Simulation summary

According to HSE06+BSE, Li7TaO6 in R3, rhombohedral (strained +2.25% in shear between [0001] and [11-20]) has an Eb (lowest direct exciton) of 1.889 eV, an E_opt (first bright exciton) of 4.896 eV, an E_onset (α = 10 μm⁻¹) of 4.751 eV, a 589 nm reflectivity of 10.39 % and an index of refraction at 589 nm of 1.952.
According to HSE06+BSE, Sr3V2O8 in R-3m (-1.2% biaxial strain in the (0001) plane) has an Eb (lowest direct exciton) of 1.880 eV, an E_opt (first bright exciton) of 3.654 eV and a real part of the complex refractive index at 589 nm with excitonic effects of 2.031.
According to HSE06+BSE, BaTeF6 in Fm-3m, cubic has an Eb (lowest direct exciton) of 1.856 eV, an E_opt (first bright exciton) of 3.814 eV and a real part of the complex refractive index at 589 nm with excitonic effects of 1.587.
According to HSE06+BSE, C3H12GaN in R3m, rhombohedral (pressurized to 6 GPa) has an Eb (lowest direct exciton) of 1.336 eV, an E_opt (first bright exciton) of 5.583 eV and a real part of the complex refractive index at 589 nm with excitonic effects of 1.840.